Simulation summary

Task: estimate the r²SCAN+rVV10 with HSE06 band edges result for Ca2SiO4(100)/La2SiO5(100).
Answer: valence-band offset (film minus the substrate) -0.251 eV and conduction-band offset (film minus the substrate) -0.563 eV

Q: What does r²SCAN+rVV10 with HSE06 band edges give for SrCaSn(001)/AgCoO2(0001)?
A: The valence-band offset (film minus the substrate) is 1.26 eV and the conduction-band offset (film minus the substrate) is -0.92 eV.

Task: estimate the r²SCAN+rVV10 with HSE06 band edges result for cubic GeTe(100)/Pb2OClF(010).
Answer: valence-band offset (film minus the substrate) 2.71 eV and conduction-band offset (film minus the substrate) -0.344 eV

Task: estimate the r²SCAN+rVV10 with HSE06 band edges result for R3c BiAlO3(11-20) on F-43m AlSb(110).
Answer: valence-band offset (film minus the substrate) -2.95 eV

Task: estimate the r²SCAN+rVV10 with HSE06 band edges result for Pm-3m ScF3(110) on F-43m CdTe(110).
Answer: valence-band offset (film minus the substrate) -5.90 eV and conduction-band offset (film minus the substrate) 1.60 eV

Q: What does r²SCAN+rVV10 with HSE06 band edges give for InP(110)/CaIn2P2(10-10)?
A: The valence-band offset (film minus the substrate) is -1.58 eV and the conduction-band offset (film minus the substrate) is -1.34 eV.

Task: estimate the r²SCAN+rVV10 with HSE06 band edges result for Cu2GeS3(010)/AlSb(110).
Answer: valence-band offset (film minus the substrate) 0.09 eV and conduction-band offset (film minus the substrate) -0.24 eV

Task: estimate the r²SCAN+rVV10 with HSE06 band edges result for Pnma ScAlO3(100) on P2/c ScNbO4(110).
Answer: valence-band offset (film minus the substrate) -0.370 eV and conduction-band offset (film minus the substrate) 1.03 eV

Task: estimate the r²SCAN+rVV10 with HSE06 band edges result for GaS(0001)/hexagonal MoS2(0001).
Answer: valence-band offset (film minus the substrate) -0.430 eV and conduction-band offset (film minus the substrate) 0.401 eV

Q: What does HSE06 hybrid DFT give for F-43m GaP(110) on P-4m2 AlGaAs2(100) [zincblende (110)], fit 3 (remark: this method missed its lab check)?
A: The valence-band offset (film minus the substrate) is -0.25 eV and the conduction-band offset (film minus the substrate) is 0.20 eV.

Task: estimate the r²SCAN+rVV10 with HSE06 band edges result for Ba4As2O(001)/tetragonal HfO2(100), lattice match 2.
Answer: valence-band offset (film minus the substrate) 3.24 eV and conduction-band offset (film minus the substrate) -1.93 eV

Task: estimate the r²SCAN+rVV10 with HSE06 band edges result for LiCoO2(10-14)/c-BN(110).
Answer: valence-band offset (film minus the substrate) 0.15 eV and conduction-band offset (film minus the substrate) -1.39 eV

Task: estimate the r²SCAN+rVV10 with HSE06 band edges result for P-4m2 AlGaAs2(001) [zincblende (100)] on I-42d MgGeP2(001) (remark: not checked against measurements).
Answer: valence-band offset (film minus the substrate) 0.47 eV and conduction-band offset (film minus the substrate) 0.13 eV

Task: estimate the r²SCAN+rVV10 with HSE06 band edges result for BaO(100)/CaF2(110), lattice match 2.
Answer: valence-band offset (film minus the substrate) 4.28 eV and conduction-band offset (film minus the substrate) -1.99 eV

Task: estimate the r²SCAN+rVV10 with HSE06 band edges result for P-3m1 SrMg2As2(0001) on R-3m GaGeTe(0001).
Answer: valence-band offset (film minus the substrate) 0.20 eV and conduction-band offset (film minus the substrate) 1.25 eV

Task: estimate the r²SCAN+rVV10 with HSE06 band edges result for Pcca BiGaO3(001) on Fm-3m LaN(100).
Answer: valence-band offset (film minus the substrate) -1.15 eV and conduction-band offset (film minus the substrate) 1.14 eV

Q: What does r²SCAN+rVV10 with HSE06 band edges give for MgPdF6(01-12)/cubic HfO2(110)?
A: The valence-band offset (film minus the substrate) is -2.76 eV and the conduction-band offset (film minus the substrate) is -3.96 eV.

Q: What does r²SCAN+rVV10 with HSE06 band edges give for CaBr2(110)/Si3Ge(112) [diamond structure (110)]?
A: The valence-band offset (film minus the substrate) is -2.63 eV and the conduction-band offset (film minus the substrate) is 2.43 eV.

Task: estimate the r²SCAN+rVV10 with HSE06 band edges result for NdSF(001)/WO3(001) (remark: 4f levels left out).
Answer: valence-band offset (film minus the substrate) 2.10 eV and conduction-band offset (film minus the substrate) 2.49 eV

Q: What does r²SCAN+rVV10 with dielectric-dependent hybrid r²SCAN band edges give for AlInP2(112) [zincblende (110)]/CdSnP2(110), lattice match 3 (remark: not checked against measurements)?
A: The valence-band offset (film minus the substrate) is -0.42 eV and the conduction-band offset (film minus the substrate) is 0.67 eV.

Task: estimate the r²SCAN+rVV10 with HSE06 band edges result for Fm-3m PbTe(110) on R-3m SrZrN2(10-14).
Answer: valence-band offset (film minus the substrate) -0.0157 eV and conduction-band offset (film minus the substrate) -0.778 eV

Task: estimate the r²SCAN+rVV10 with HSE06 band edges result for BaO(100)/SnF3(100).
Answer: valence-band offset (film minus the substrate) 1.24 eV and conduction-band offset (film minus the substrate) 0.492 eV

Task: estimate the r²SCAN+rVV10 with HSE06 band edges result for GeAsSe(001)/Ca4Sb2O(001).
Answer: valence-band offset (film minus the substrate) -1.71 eV and conduction-band offset (film minus the substrate) -0.80 eV

Q: What does r²SCAN+rVV10 with HSE06 band edges give for BiI3(0001)/cubic C(111)?
A: The valence-band offset (film minus the substrate) is 0.426 eV and the conduction-band offset (film minus the substrate) is -2.88 eV.

Q: What does r²SCAN+rVV10 with HSE06 band edges give for CdZnTe2(112) [zincblende (110)]/Cu2SiS3(010)?
A: The valence-band offset (film minus the substrate) is 0.45 eV and the conduction-band offset (film minus the substrate) is -0.53 eV.

Task: estimate the r²SCAN+rVV10 with HSE06 band edges result for Ag2MoO4(110)/cubic ZnS(110).
Answer: valence-band offset (film minus the substrate) -0.63 eV and conduction-band offset (film minus the substrate) -0.54 eV

Task: estimate the r²SCAN+rVV10 with HSE06 band edges result for BeTe(100)/PrN(100) (remark: 4f levels left out).
Answer: valence-band offset (film minus the substrate) 0.452 eV and conduction-band offset (film minus the substrate) 2.42 eV

Q: What does r²SCAN+rVV10 with HSE06 band edges give for GaSb(110)/CuPN2(101)?
A: The valence-band offset (film minus the substrate) is 1.15 eV and the conduction-band offset (film minus the substrate) is -1.53 eV.

Q: What does r²SCAN+rVV10 with HSE06 band edges give for Pnma LaYO3(100) on Ibam SiS2(010)?
A: The valence-band offset (film minus the substrate) is 0.522 eV and the conduction-band offset (film minus the substrate) is 3.00 eV.

Q: What does r²SCAN+rVV10 with HSE06 band edges give for CuAlSe2(110)/cubic ZnS(110)?
A: The valence-band offset (film minus the substrate) is 1.08 eV.

Task: estimate the r²SCAN+rVV10 with HSE06 band edges result for PbZrO3(001)/tetragonal BaTiO3(100).
Answer: valence-band offset (film minus the substrate) 0.767 eV and conduction-band offset (film minus the substrate) 1.02 eV

Q: What does r²SCAN+rVV10 with HSE06 band edges give for F-43m SiC(110) on Amm2 BaTiO3(100)?
A: The valence-band offset (film minus the substrate) is 2.58 eV and the conduction-band offset (film minus the substrate) is 1.29 eV.